PBE+D3 run on LuCo3 [R-3m] finished: volume of the unit cell (hexagonal axes, Z = 9) = 490.0 Å³, volume per atom = 13.61 Å³
DFT-PBEsol run on In5Te6 [C2/m] finished: unit-cell volume (Z = 2) = 658.2 Å³, volume per atom = 29.92 Å³
DFT (LDA) run on TaZrB4 [P6/mmm] finished: unit-cell volume (6 atoms) = 55.75 Å³, volume per atom = 9.292 Å³
DFT-HSE06 run on HgTlGaSnBr4 [Cm, No. 8] finished: conventional cell volume = 551.6 Å³, number of formula units Z = 2, volume per atom = 34.47 Å³
optB86b-vdW run on sinoite (disilicon dinitride oxide) finished: cell volume (Z = 4) = 239.2 Å³
DFT-r2SCAN run on SrHfPtAs2 [I-4m2, No. 119] finished: unit cell volume = 227.7 Å³, number of atoms in the cell = 10, volume per atom = 22.77 Å³
DFT-HSE06 run on BaSiN2 [Cmce] finished: volume of the unit cell = 484.8 Å³, number of formula units Z = 8
DFT-PBE run on NaLi3Ge8N12 [Cm, No. 8] finished: unit cell volume = 566.7 Å³, number of atoms in the cell = 48
DFT-PBE run on FeRu2Si2 [C2/m, No. 12] finished: cell volume V (20 atoms) = 247.4 Å³
optPBE-vdW run on ScV2 [P6/mmm] finished: unit-cell volume (3 atoms) = 49.57 Å³
DFT-PBE run on copper [Im-3m, No. 229] finished: unit cell volume = 24.08 Å³, number of atoms in the cell = 2, volume per atom = 12.04 Å³
WC run on MnTaN2 [P-6m2] (remark: not the ground state) finished: unit cell volume (4 atoms) = 38.58 Å³, volume per atom = 9.646 Å³